DFT results

At the r2SCAN with HSE06 band edges level, 6H-SiC (0001) covered by MoIr3 (remark: this method failed its lab check) shows a Schottky barrier to the conduction band of 2.00 eV and a Schottky barrier to the valence band of 0.91 eV.